r2SCAN meta-GGA gives LuB12 (#225) a unit-cell volume of 412.4 Å³ and a number of formula units Z of 4.
r2SCAN meta-GGA predicts that BaLa5Hf12N18 (#12) has a unit-cell volume of 974.9 Å³ and a number of formula units Z of 2.
r2SCAN+rVV10 gives Mg2ZnTe3 (#9) a unit-cell volume (24 atoms) of 757.9 Å³.
SevenNet-l3i5 (machine-learned potential) gives Ba2ScTaO6 (#123) a unit-cell volume (Z = 1) of 144.6 Å³ and a volume per atom of 14.46 Å³.